DFT results

SrLaCu2Sb2 (P-3m1); r2SCAN+rVV10; computed electronic band gap 0.00 eV
Cu3Sn2S2 (R-3m); SG4; computed electronic band gap 0.00 eV
DyIrIn (P-62m); DFT-r2SCAN (remark: 4f levels left out); computed electronic band gap 0.00 eV
U2SOTe2 (P2_1/m), 2 + 2 superlattice; DFT-PBEsol; computed electronic band gap 0.00 eV